Calculated properties

r2SCAN gives Sc$_5$BS$_4$ (I4/m) a mean atoms-in-molecules (AIM) charge on Sc of 1.66 e, a mean atoms-in-molecules (AIM) charge on B of -2.23 e and a mean atoms-in-molecules (AIM) charge on S of -1.52 e. the study of a defect (r2SCAN, against HSE06's band edges, with one trapped carrier's self-interaction removed) predicts that the beryllium interstitial (Be$_{i}$) in pyrochlore Ca$_2$Ta$_2$O$_7$ has an E$_{form}$ (mid-gap Fermi level, growth conditions favoring the defect) of -0.33 eV and an energy to form the interstitial from its elemental reservoir at a mid-gap Fermi level of -1.74 eV. r2SCAN+rVV10 gives rhombohedral NdH2I (#166) (remark: 4f levels left out) a calculated energy gap of 1.98 eV. PET-OMat-S (machine-learned potential) predicts that CsInC$_2$S$_6$ (R$\bar{3}$) has a G$_{VRH}$ of 8.50 GPa, an aggregate Young's modulus Y (VRH) of 22.13 GPa, an elastic stiffness constant C$_{11}$ of 41.35 GPa, an elastic stiffness constant C$_{12}$ of 8.68 GPa, an elastic stiffness constant C$_{13}$ of 10.73 GPa and an elastic stiffness constant C$_{33}$ of 27.12 GPa. SCAN gives Ni$_2$Pd$_4$Cu$_3$Sn$_3$ (P3m1) a mean density of states in a window of roughly ±0.4 eV centred on E$_F$ of 0.463 states/eV per atom. SevenNet-0+D3(BJ) (machine-learned potential) predicts that AgCd2GaS2Se2 (Cm) has an average volume per atom of 24.8 Å³/atom. HSE06 gives Sc$_3$Y$_2$GaN$_6$ (P3m1) a calculated energy gap of 2.27 eV. r2SCAN predicts that Sc$_2$AlN (P6$_3$/mmc) has a formation enthalpy of -1.24 eV/atom. r2SCAN with independent particles and HSE06's gap, where absorption reaches 1 per μm gives Li$_8$Sr$_3$Ca$_3$CuP$_3$N$_{12}$ (P2$_1$) (gap: HSE06, wavelength: 589, thickness: 500) (remark: 0.42 eV above the gap) an absorption onset (α = 1 μm⁻¹) of 3.60 eV. r2SCAN+rVV10 gives In$_2$Ti$_3$Cl$_8$ (R3m) a maximum on-site magnetic moment of 0.96 Bohr magnetons, a net magnetization of 0.00 T and an energetic preference for ferromagnetism over the lowest-lying alternative ordering of -20 meV per magnetic atom. r2SCAN gives Sr$_2$Rh$_4$Ga$_3$Sn (P$\bar{4}$m2) a mean atoms-in-molecules (AIM) charge on Sr of 1.40 e, a mean atoms-in-molecules (AIM) charge on Rh of -0.96 e, a mean atoms-in-molecules (AIM) charge on Ga of 0.22 e and a mean atoms-in-molecules (AIM) charge on Sn of 0.36 e. HSE06 predicts that Mg$_2$HgS$_2$Te (Cmc2$_1$) has a calculated minimum direct band gap of 2.484 eV. r2SCAN+rVV10 predicts that Ag$_2$CdSiSe$_3$S (Cm) (remark: without LO-TO splitting) has a highest-frequency Γ mode without LO–TO splitting of 480 cm⁻¹. r2SCAN+rVV10 predicts that Ca(NH2SO3)2·4H2O (C2/c) has a K$_0$ of 33 GPa. r2SCAN+rVV10 gives C$_{12}$H$_{28}$O$_4$P$_2$Se$_4$ (P$\bar{1}$) an E above hull of 81 meV/atom, a cohesive energy E$_c$ of 4.09 eV/atom and a calculated density of 1.92 g cm⁻³. r2SCAN predicts that Ca$_3$Hf$_2$TaN$_6$ (C2/m) has a Re ε$_r$ at 633 nm wavelength of 4.6 and an Im(ε) at 633 nm of 0.39. PBEsol predicts that HfRu$_2$Cu (P4/mmm) (under an applied pressure of 12 GPa) has a mean density of states in a window of roughly ±0.2 eV centred on E$_F$ of 1.059 states/eV per atom. r2SCAN with HSE06 band edges gives Te on Ga's site in BiGaTeO6 (P312) (remark: further charges may be stable) a transition level (+3/+1) above E$_v$ of 1.69 eV and a transition level (+3/+1) below E$_c$ of 1.89 eV. r2SCAN+U gives Nd2CoMnO6 (P21/c) (at 300 K) a third- to second-order force ratio F$_3$/F$_2$ in percent at classical thermal displacements of 15, a percentage share of four-phonon interactions in the scattering of heat-conducting phonons of 4 and an off-diagonal contribution to lattice thermal conductivity in percent of 7. r2SCAN gives the (101) surface plane of HfAg (P4/nmm) (outermost layer a half-occupied layer of Hf, subsurface Hf) a work function Φ of 3.56 eV. r2SCAN predicts that In$_2$NpCl$_3$F$_3$ (Amm2) has an effective hole mass parallel to a of 0.39 m_0, an effective mass of holes in the b direction of 0.89 m_0 and an effective mass of holes in the c direction of 1.9 m_0. r2SCAN predicts that Gd$_5$As$_2$O$_{10}$I (C2/m) (calculated at 300 K) has a median mean free path of heat-carrying phonons of 14 nm, a median group velocity v$_g$ of the heat carriers of 2.3 km s⁻¹ and a τ$_{median}$ of heat-conducting phonons of 6.0 ps. r2SCAN predicts that IrAsS (Pca21) (at 300 K) has a third- to second-order force ratio F$_3$/F$_2$ in percent at classical thermal displacements of 10, a percentage share of four-phonon interactions in the scattering of heat-conducting phonons of 2 and an off-diagonal contribution to lattice thermal conductivity in percent of 0.00. r2SCAN with HSE06 band edges predicts that the strontium self-interstitial (Sr$_{i}$) in SrB$_2$O$_4$ (Pbcn) (remark: further charges may be stable) has a double donor level (+2/+1) above E$_v$ of 5.08 eV, a double donor level (+2/+1) below E$_c$ of 1.75 eV, a donor level (+1/0) above E$_v$ of 5.38 eV and a donor ionization energy (+1/0) of 1.45 eV.